Ti12Sn3Sb in Pmmm | DFT-r2SCAN | volume of the conventional unit cell: 291.2 Å³ | number of formula units Z: 1
CaLa2TiO6 in R-3 | DFT-r2SCAN | volume of the conventional unit cell (hexagonal axes): 409.6 Å³ | number of formula units Z: 3 | volume per atom: 13.65 Å³
CdSrCrBiSe6 in F-43m | DFT-PBE | unit cell volume (Z = 4): 1137 Å³
MgThBr6 in P-31m | HSE06+D3(BJ) | volume of the unit cell (Z = 1): 262.4 Å³ | volume per atom: 32.80 Å³
zinc oxide (ZnO) in I4cm | DFT-PBEsol | unit cell volume: 211.5 Å³ | number of atoms in the cell: 16
K3SBr in Pm-3m | r2SCAN+rVV10 | cell volume V (5 atoms): 206.4 Å³
D019 Fe3Ga | DFT-r2SCAN | volume of the unit cell: 97.60 Å³ | number of formula units Z: 2 | volume per atom: 12.20 Å³
Ba2CoIn in R3m | vdW-DF-cx | volume of the unit cell (hexagonal axes, 12 atoms): 420.8 Å³
Li4BaCu3F12 in Im-3 | r2SCAN+U | conventional cell volume: 426.8 Å³ | number of formula units Z: 2
LiInSi2N4 in Pc | DFT-r2SCAN | unit cell volume (Z = 2): 173.6 Å³ | volume per atom: 10.85 Å³
Ga2As2Te5 in P-3m1 | r2SCAN+rVV10 | unit cell volume (Z = 1): 263.8 Å³ | volume per atom: 29.31 Å³
ZrSeS in P3m1 | DFT-PBEsol | volume of the conventional unit cell: 70.59 Å³ | number of formula units Z: 1
Ag5Pd3Al in Imm2 | DFT-PBEsol | conventional cell volume (18 atoms): 280.9 Å³ | volume per atom: 15.60 Å³
TlInP2Se6 in P-1 | DFT-HSE06 (remark: it relaxed far from the starting structure) | volume of the unit cell: 604.8 Å³ | number of formula units Z: 2 | volume per atom: 30.24 Å³
zincblende magnesium selenide | r2SCAN+D4 | cell volume: 208.3 Å³ | number of atoms in the cell: 8
CdHgZn2Se4 in P-42m | SOGGA | unit cell volume (8 atoms): 200.3 Å³ | volume per atom: 25.04 Å³
CoMn in Pm-3m | DFT-PBEsol | cell volume V: 22.16 Å³ | number of formula units Z: 1
CsHf8Ti16C16S12 in P-6m2 | DFT-r2SCAN | volume of the conventional unit cell (53 atoms): 812.5 Å³
CoCu3Ni4 in P4/mmm | SevenNet-l3i5 (machine-learned potential) | unit-cell volume: 89.07 Å³ | number of atoms in the cell: 8 | volume per atom: 11.13 Å³
Rb2PbSnO4 in Pmn2_1 | DFT-r2SCAN | unit-cell volume (Z = 2): 349.6 Å³
Ba2CaCl6 in I4/mmm | DFT-PBE | conventional cell volume (18 atoms): 554.1 Å³
κ-Co3AlC in Pm-3m | HSEsol | conventional cell volume (Z = 1): 47.98 Å³
Ag2AuF in P4/mmm | DFT-r2SCAN | cell volume V (Z = 1): 61.08 Å³
W5S6Se4 in Cm | PET-OMat-S+D3(BJ) (machine-learned potential) | unit cell volume (30 atoms): 556.5 Å³ | volume per atom: 18.55 Å³